DFT results

C2H4O2Se2 [P21]
functional: r2SCAN+D3
calculated density: 2.43 g/cc

Bi2Cl9 [R-3]
functional: DFT-r2SCAN
calculated density: 2.77 g/cc
cohesive energy: 2.17 eV per atom

Li2BaSnSe4 [I-42m]
functional: r2SCAN+rVV10
calculated density: 4.54 g/cc
energy relative to the most stable decomposition products: -35 meV/atom
cohesive energy: 3.83 eV per atom

Bi2MnTe4 [R-3m]
functional: DFT-r2SCAN
calculated density: 7.03 g/cc
cohesive energy: 2.75 eV per atom